Computed values

## LaCeTaN4 (Cmcm)
r2SCAN results
electron density of states mass: 1.1 m_e
effective density of conduction states at 300 K: 3e+19 per cm³
distance to the next conduction band: 0.13 eV
hole mass: 0.73 m_e
hole density of states mass: 2.3 m_e
effective density of valence states at 300 K: 8.6e+19 per cm³

## AgVF6 (P42/mcm)
r²SCAN with spin–orbit coupling results
remark: The undoped crystal's own electrons and holes change the coefficient by 10 μV/K or more up to 10¹⁹ per cm³ at 900 K, and the second set's often at heavier doping and lower temperature too. Those values hang on the gap, and on giving electrons and holes the same relaxation time. r2SCAN usually makes a gap too narrow. HSE06 gives these bands a gap of 2.40 eV; The holes are so heavy that they may hop rather than move in bands, which the calculation assumes
undoped Seebeck coefficient (a, 600 K): 891 μV/K
undoped Seebeck coefficient (a, 900 K): 585 μV/K
undoped Seebeck coefficient (c, 600 K): 676 μV/K
undoped Seebeck coefficient (c, 900 K): 458 μV/K

## LiBa2AgP2 (P-6m2)
r²SCAN+rVV10 results
hole mass (in the ab plane): 0.23 m_e
hole mass (along c): 1.5 m_e

## Cs2CuMnCl6 (I4/mmm), (1 0 0) surface, 3.6 Å film
HISS results
surface electron affinity: 4.82 eV

## Cs2HgSnTe4 (I-42m), (1 0 0) surface, 4.5 Å film
SG4 results
remark: doubtful: it includes the strain energy of another functional's geometry
surface energy: 0.16 J/m²

## Ba2ScO3Cl (P4/nmm)
r2SCAN results
electrons per atom (filled shells, Cl 3p): 5.8
band centre from the valence band top (filled shells, Cl 3p): -2.72 eV

## LaInGa (P3m1)
r2SCAN results
reflectance (450 nm): 47 %
reflectance (550 nm): 46 %
reflectance (633 nm): 45 %
reflectance (650 nm): 45 %

## CuMoO4-III (P-1)
r2SCAN results
bulk over shear modulus: 1.97
longitudinal sound speed: 5.64 km/s
transverse sound speed: 3.10 km/s
mean sound speed: 3.46 km/s
Debye temperature: 461 K
minimum lattice thermal conductivity: 1.3 W/(m K)

## Ca2Pt4InSb3 (P-4m2)
r2SCAN results
volume: 22.3 Å³ per atom

## VCoGa2 (P4/mmm)
r2SCAN results
largest spin moment within a sphere: 0.78 μB

## IrBiTe (Pca21)
r2SCAN results
lowest optical phonon at the zone centre (negative if imaginary): 77.11 cm⁻¹
mean lattice thermal conductivity at 300 K: 11.56 W/(m K)
mean lattice thermal conductivity at 300 K with a single isotope of each element: 11.69 W/(m K)

## Zn2BrCl3 (Pmm2)
r²SCAN+rVV10 results
gap slope with pressure: 53.8 meV/GPa
calculated gap slope with log volume: -1.02 eV
calculated least direct gap slope with log volume: -0.58 eV
hydrostatic bulk modulus: 18.9 GPa

## R-3m HgIn(01-12)/Imma MgB7(001)
r²SCAN+rVV10 results
remark: this method failed a lab check: work of separation
work of separation: 1.77 J/m²

## RbNi(CN)2Cl (I4/mmm)
r2SCAN results
electron mass (in the ab plane): 25 m_e
electron mass (along c): 2.8 m_e

## Pb3GeO5 (P21)
r2SCAN results
remark: signs depend on the cell's orientation
Pockels coefficient (r12): 0.31 pm/V
Pockels coefficient (r41): -0.18 pm/V

## RuIr7 (Fm-3m)
r2SCAN results
states at Fermi level with spin-orbit coupling: 0.85 per eV per atom
cohesive energy with spin-orbit coupling: 6.39 eV/atom

## LaAgSn (P63mc)
HSE06 results
density of states within about 0.2 eV of the Fermi level: 0.128 states/eV per atom

## LiLaMg2Ge2 (P-3m1)
r2SCAN results
resistivity times mean free path along worst axis: 202 ×10⁻¹⁶ Ω m²

## CaBi2O4 (C2/m)
r²SCAN+rVV10 results
density: 7.33 g/cm³
energy above competing phases: 24 meV/atom
cohesive energy: 4.57 eV/atom

## Cu2HgGeSe3S (Cm)
GW (G0W0@HSE06) results
quasiparticle weight at valence top: 0.73
quasiparticle weight at conduction bottom: 0.77

## Na3Fe2O6 (C2)
r²SCAN+U results
volume: 11.4 Å³ per atom

## Cr2GaC (P63/mmc)
optB88-vdW results
isotropic shear modulus: 110 GPa
isotropic Young's modulus: 271 GPa
isotropic Poisson's ratio: 0.228
elastic constant C11: 301 GPa
elastic constant C12: 78.8 GPa
elastic constant C13: 109 GPa

## TlFeCl3 (C2/c)
r²SCAN+U+rVV10 results
energy above hull: 19 meV/atom
density: 4.97 g/cm³
formation energy with spin-orbit coupling: -1.172 eV/atom

## AgCuHgZnBr6 (C2)
r²SCAN+rVV10 results
volume: 28.3 Å³ per atom

## ordered VW0.5Mo0.5 (Fm-3m), at 1.5 GPa
HSE06 results
remark: without LO-TO splitting
top optical phonon: 304 cm⁻¹

## RbAuH2I4 (I222)
r²SCAN+D4 results
remark: without LO-TO splitting
top optical phonon: 660 cm⁻¹

## Zn3STe2 (P1)
PBEsol results
density: 5.970 g/cm³
mean distance to the nearest neighbour: 2.459 Å
lattice constant a: 4.131 Å
lattice constant b: 7.052 Å
lattice constant c: 10.08 Å

## Ge2SiC (P3m1)
optPBE-vdW results
volume: 16.8 Å³ per atom

## GeSeTe (P21/m)
rev-vdW-DF2 results
energy of formation: -0.10 eV per atom

## (BF3)3(OF2)2 (C2)
HSE06 results
calculated band gap: 5.95 eV

## LiN3 (C2/m)
PBE0 results
elastic constant C33: 146 GPa
elastic constant C44: 2.5 GPa
elastic constant C66: 16.1 GPa

## AgCuIn2S4 (I-42m), Cu vacancy
HSE06 results
transition level above valence band (0/-1): 0.08 eV
transition level below conduction band (0/-1): 1.00 eV